Crystal, Space group, System, Method, Surface energy σ [J m-2]
Ag2HgGeTe4, I-4, (213) surface, r2SCAN, 0.31
(101̄1) TiP-type hafnium phosphide surface, #194, "outermost layer a half layer of P, subsurface P and Hf", r2SCAN, 1.67
(112̄0) ordered Zr₀.₅Ti₀.₅NbN₂ surface, #156, 4.5 Å thick film, PBEsol, 2.75
LaPaC2, R-3m, (10-17) surface, r2SCAN, 1.02